First-principles data

PET-MAD-S 1.6 (machine-learned potential) run on hcp lutetium finished: volume of the unit cell (2 atoms) = 56.24 Å³
PET-OMat-S (machine-learned potential) run on C15 HfV2 [Fd-3m] finished: volume of the conventional unit cell (24 atoms) = 390.7 Å³
vdW-DF-cx run on Ta2Se5 [C2/m, No. 12] finished: volume of the unit cell = 313.4 Å³, number of formula units Z = 2, volume per atom = 22.39 Å³
PET-OMAD-S+D3(BJ) (machine-learned potential) run on InAlPAs [R3m, No. 160] finished: unit cell volume (hexagonal axes, 12 atoms) = 280.6 Å³, volume per atom = 23.39 Å³
MACE-MPA-0 (machine-learned potential) run on Na2HgSiS3Te [Cm, No. 8] finished: cell volume V = 430.0 Å³, number of atoms in the cell = 16
r2SCAN+rVV10 run on K2BeH4 [P21/m] finished: cell volume V (Z = 2) = 220.8 Å³
r2SCAN meta-GGA run on Ga4Al3Sb3As4 [Imm2] finished: unit-cell volume = 711.6 Å³, number of atoms in the cell = 28, volume per atom = 25.41 Å³
PET-OMat-S (machine-learned potential) run on rhenium triboride [R-3m, No. 166] finished: unit cell volume (hexagonal axes, Z = 6) = 221.1 Å³